Simulation summary

ordered LiTa$_{0.5}$Nb$_{0.5}$O$_3$ (Imm2) was studied in MACE-MPA-0 (machine-learned potential), where its lowest q = 0 optical phonon frequency ν$_{opt}$ (minus sign if imaginary) equals -124.5 cm-1. ordered Ba$_{0.5}$Sr$_{0.5}$Bi$_5$ (C2/m) (+2.25% shear strain between [010] and [100]) was studied in r2SCAN meta-GGA (remark: doubtful: it relaxed to a cell whose proportions differ from the given one's by over 8%), where its lowest q = 0 optical phonon frequency ν$_{opt}$ (minus sign if imaginary) equals 21.50 cm-1. CsCl-type RuTi (-3% uniaxial strain along [111]) was studied in SevenNet-l3i5 (machine-learned potential), where its lowest q = 0 optical phonon frequency ν$_{opt}$ (minus sign if imaginary) equals 139.6 cm-1. Within HSE06 hybrid DFT, ordered Mg$_{0.5}$Hg$_{0.5}$S (Pmn2$_1$) is found to have a lowest q = 0 optical phonon frequency ν$_{opt}$ (minus sign if imaginary) of 19.35 cm-1. L12 Fe$_3$Pt (Pm-3m) (-1.2% biaxial strain in the (110) plane) was studied in MEAM (force field), where its lowest q = 0 optical phonon frequency ν$_{opt}$ (minus sign if imaginary) equals 143.5 cm-1. CuAgZn2 (Fm-3m) was studied in GGA-PBEsol, where its lowest q = 0 optical phonon frequency ν$_{opt}$ (minus sign if imaginary) equals 122.3 cm-1. HfO$_8$SiZr$_2$ (I-42m) (at 10 GPa) was studied in GGA-PBEsol, where its lowest q = 0 optical phonon frequency ν$_{opt}$ (minus sign if imaginary) equals 134.4 cm-1, its relative permittivity ε$_r$ (electronic contribution, averaged over directions) equals 4.927, its long-wavelength refractive index n$_∞$ averaged over polarisation directions equals 2.220 and its double refraction (n$_e$ − n$_o$) equals -0.074. TiRh7 (Fm-3m) (+2% biaxial strain in the (001) plane) was studied in r2SCAN meta-GGA, where its lowest q = 0 optical phonon frequency ν$_{opt}$ (minus sign if imaginary) equals 105.3 cm-1. TiPd7 (I4/mmm) (+2.4% biaxial strain in the (100) plane) was studied in PET-OMAD-S (machine-learned potential), where its lowest q = 0 optical phonon frequency ν$_{opt}$ (minus sign if imaginary) equals 89.05 cm-1. Within r2SCAN meta-GGA, LuCoPO (P4/nmm) (-1.5% biaxial strain in the (001) plane) is found to have a lowest q = 0 optical phonon frequency ν$_{opt}$ (minus sign if imaginary) of 69.39 cm-1. Within GGA-PBEsol, CaO$_2$ (C2/c) is found to have a lowest q = 0 optical phonon frequency ν$_{opt}$ (minus sign if imaginary) of 167.1 cm-1, a mean κ$_{lat}$ (T = 300 K) of 12.25 W/mK and an average κ$_L$ at 300 K (isotopically pure) of 12.43 W/mK. alpha-Ti (P6$_3$/mmc) (-1.2% biaxial strain in the (10-10) plane) was studied in GGA-PBEsol, where its lowest q = 0 optical phonon frequency ν$_{opt}$ (minus sign if imaginary) equals 126.7 cm-1. Within HSE06 hybrid DFT, AsB$_4$PSb$_2$ (R3m) (+1% uniaxial strain along [11-20], other dimensions held) is found to have a lowest q = 0 optical phonon frequency ν$_{opt}$ (minus sign if imaginary) of 83.98 cm-1. Nb$_6$NiRh (Pm-3) was studied in MACE-MPA-0 (machine-learned potential), where its lowest q = 0 optical phonon frequency ν$_{opt}$ (minus sign if imaginary) equals 95.81 cm-1. Within r2SCAN meta-GGA, Cu$_2$W (P6/mmm) (on the lattice of TiCu2) is found to have a lowest q = 0 optical phonon frequency ν$_{opt}$ (minus sign if imaginary) of 48.74 cm-1. Within GGA-PBEsol, As$_2$S$_5$SeSn$_3$ (P1) (+1% biaxial strain in the (010) plane) is found to have a lowest q = 0 optical phonon frequency ν$_{opt}$ (minus sign if imaginary) of 36.38 cm-1. Within rVV10, YSbOS2 (P4/nmm) (on the lattice of BiSbOS2) is found to have a lowest q = 0 optical phonon frequency ν$_{opt}$ (minus sign if imaginary) of -155.3 cm-1. GaAl3BAs5 (R3m) (-1.5% biaxial strain in the (0001) plane) was studied in PET-OMat-S (machine-learned potential), where its lowest q = 0 optical phonon frequency ν$_{opt}$ (minus sign if imaginary) equals 47.65 cm-1. POF (Pna21) was studied in r2SCAN+D3(BJ), where its lowest q = 0 optical phonon frequency ν$_{opt}$ (minus sign if imaginary) equals 24.53 cm-1. LaO$_4$V (I4$_1$/a) (at 1.5 GPa) was studied in r2SCAN meta-GGA, where its lowest q = 0 optical phonon frequency ν$_{opt}$ (minus sign if imaginary) equals 106.1 cm-1, its relative permittivity ε$_r$ (electronic contribution, averaged over directions) equals 4.515, its long-wavelength refractive index n$_∞$ averaged over polarisation directions equals 2.125 and its double refraction (n$_e$ − n$_o$) equals -0.062. Within SevenNet-0 (machine-learned potential), Al$_2$Cu$_4$Ni (Cm) is found to have a lowest q = 0 optical phonon frequency ν$_{opt}$ (minus sign if imaginary) of 96.64 cm-1. AlB2-type B$_2$Y was studied in MACE-MPA-0 (machine-learned potential), where its lowest q = 0 optical phonon frequency ν$_{opt}$ (minus sign if imaginary) equals 324.0 cm-1. arsenopyrite-type IrN$_2$ was studied in GGA-PBEsol, where its lowest q = 0 optical phonon frequency ν$_{opt}$ (minus sign if imaginary) equals 176.5 cm-1. MoP$_3$TaV (Cm) was studied in PET-MAD-S 1.6 (machine-learned potential), where its lowest q = 0 optical phonon frequency ν$_{opt}$ (minus sign if imaginary) equals 141.6 cm-1.